DFT results

formula  space group  theory  result
Co$_{4}$Pd  R$\bar{3}$m  SevenNet-l3i5 (machine-learned potential)  unit cell volume (hexagonal axes) 180.5 Å³; number of atoms in the cell 15
Cu$_{3}$Sc$_{3}$SiSe$_{8}$  P$\bar{4}$  PET-OMAD-S (machine-learned potential)  unit cell volume (15 atoms) 357.4 Å³
Ta$_{3}$PtB$_{4}$  Pmmm  PET-OMat-S (machine-learned potential)  unit cell volume (Z = 1) 89.03 Å³
MoPdGe  P4/nmm  rev-vdW-DF2  unit cell volume 97.60 Å³; number of formula units Z 2
Cu$_{2}$HgO$_{4}$  C2/m  DFT (r2SCAN)  unit cell volume (14 atoms) 200.8 Å³
Ta$_{2}$Ru$_{3}$Al$_{3}$  Pmmm  DFT (PBE)  unit cell volume (Z = 1) 121.5 Å³
Na$_{2}$SnTe$_{2}$S  Cmc2$_{1}$  r²SCAN+rVV10  unit cell volume 808.1 Å³; number of formula units Z 4
NaSnP  P6$_{3}$mc  r²SCAN+rVV10  unit cell volume (Z = 2) 150.4 Å³; volume per atom 25.06 Å³
GaAlBN3  P3m1  SevenNet-l3i5 (machine-learned potential)  unit cell volume (6 atoms) 56.43 Å³; volume per atom 9.404 Å³
Rb$_{2}$AgVS$_{4}$  Fddd  hybrid DFT (HSE06)  unit cell volume (Z = 8) 1881 Å³; volume per atom 29.39 Å³
TiMoMgC  P6$_{3}$mc  r²SCAN+SOC  unit cell volume (8 atoms) 117.8 Å³
WRu$_{6}$Al$_{5}$  Cmmm  r²SCAN+SOC  unit cell volume 324.9 Å³; number of formula units Z 2
Pb4SiGe3  Pm  PET-OMat-S (machine-learned potential)  unit cell volume (8 atoms) 258.4 Å³; volume per atom 32.30 Å³
In$_{5}$GaSb$_{6}$  Cm  DFT (PBEsol)  unit cell volume (Z = 2) 806.7 Å³; volume per atom 33.61 Å³
ZnFeInO4  P2/m  r²SCAN+U  unit cell volume (Z = 2) 166.2 Å³; volume per atom 11.87 Å³
GeSSe  P3m1  PET-MAD-S 1.6+D3(BJ) (machine-learned potential)  unit cell volume (3 atoms) 63.40 Å³; volume per atom 21.13 Å³
YBi$_{2}$O$_{4}$Cl  P4/mmm  DFT (PBE)  unit cell volume 137.8 Å³; number of atoms in the cell 8
Fe$_{6}$MnPdB$_{4}$  Amm2  DFT (PBEsol)  unit cell volume (24 atoms) 217.6 Å³; volume per atom 9.065 Å³
TaNbP$_{2}$  Imm2  DFT-LDA  unit cell volume 122.1 Å³; number of formula units Z 2
K$_{2}$TiTeO$_{6}$  R3  DFT (r2SCAN)  unit cell volume (hexagonal axes) 441.9 Å³; number of atoms in the cell 30
WReTe4  P-6m2  rev-vdW-DF2  unit cell volume 154.2 Å³; number of atoms in the cell 6
ordered Mg$_{0.5}$Zn$_{0.5}$Pt$_{3}$  Fm$\bar{3}$m  WC  unit cell volume (32 atoms) 475.6 Å³
MnPdNiGa  I$\bar{4}$m2  DFT (PBEsol)  unit cell volume (8 atoms) 103.0 Å³
AgAl  Fd$\bar{3}$m  revPBE  unit cell volume (16 atoms) 286.8 Å³